Computed values

Cs4BaI5 in I4/m, start: r²SCAN; G0W0 from r²SCAN; quasiparticle weight Z at the Fermi level by G0W0 from r2SCAN 0.566; narrowing of the bands at the Fermi level by G0W0 from r2SCAN -1 %; occupied bandwidth by G0W0 from r2SCAN 0.45 eV